DFT results

At the rVV10 level, A15 Cr3Ga (Pm-3n) shows a Cr spin moment of 0.00 μ_B. At the r2SCAN meta-GGA level, Mg2Rh3O8 (C2/m) (at 600 K) shows a lattice thermal conductivity (kL) of 4.9 W/(m·K), a κ_lat without phonon-isotope scattering of 4.9 W/(m·K), a κL at 100 nm grain size of 4.0 W/(m·K), a lattice thermal diffusivity αL of 1.4 mm²/s, an isochoric heat capacity per unit volume of 3.40 MJ/(m³ K) and a heat-capacity-weighted phonon–phonon linewidth in per cent of frequency of 2.8. At the r2SCAN meta-GGA level, V3Al7 (C2/m) shows an E_form of -0.26 eV atom⁻¹. According to r2SCAN meta-GGA, Zn2WO4 (C2/c) has a shortest W–O bond length of 1.78 angstrom and a shortest Zn–O bond length of 1.99 angstrom. According to HSE06 hybrid DFT, ilmenite-type MgSnO3 (R-3) has a total magnetic moment per atom of 0.00 μB per atom. According to r2SCAN meta-GGA, strontium hexaaluminate (P63mc) has a frequency of the strongest Raman-active phonon of 870 cm-1, a percent area of the most intense Raman band of 16, a Raman scattering efficiency S of the strongest mode of 5.4 ×10⁻⁹ per cm per sr, a total Raman efficiency S_tot of 33 ×10⁻⁹ per cm per sr and an isotropic average of the electronic dielectric tensor of 3.08. At the r2SCAN meta-GGA level, Ni8AlGe2 (Immm) shows an unscreened free-electron (Drude) plasma energy of 3.84 eV, a lowest of the three principal unscreened plasma energies of 3.27 eV, a lowest-energy plasmon of 18.09 eV, a Q_LSP (−ε′/ε″) at 633 nm of 0.65, a fraction of incident sunlight absorbed by an opaque specimen of 36 % and a light transmittance τv of a 10 nm layer of 31 %. At the r2SCAN+rVV10 level, MoO2(OH)2·H2O (Pc) shows an electron effective mass parallel to the layers of 0.93 m_e, an electron effective mass mn* (density of states) of 3.8 m_e, a conduction-band effective DOS at 300 K of 1.9e+20 cm^-3, a spacing of the two lowest CBs of 0.68 eV, an effective hole mass of 4.9 m_e and an effective mass of holes within the layers of 3.7 m_e. At the r2SCAN+rVV10 level, Se0.66Sb0.24Ge0.1 glass (remark: a learned potential made the glass) shows a Born effective charge averaged over Ge atoms of 2.56 e, a Born effective charge averaged over Sb atoms of 3.10 e and a Born effective charge averaged over Se atoms of -1.52 e. At the r2SCAN+rVV10 level, NaTl2USe4 (P2/m) shows a main component Vzz of the EFG tensor at Na of -0.26 ×10²¹ V/m², an EFG asymmetry parameter η at the Na site of 0.69, a magnitude of the Na quadrupole coupling constant of 0.658 MHz and a max. NQR freq. (Na) of 0.354 MHz. At the HSE06+D3(BJ) level, MgS2O6 (R3) shows a lowest zone-centre optic mode frequency (negative when imaginary) of 122.0 cm-1. According to HSE06 hybrid DFT, Sr2EuSbO6 (P21/c) has a calculated band-gap energy of 3.64 eV.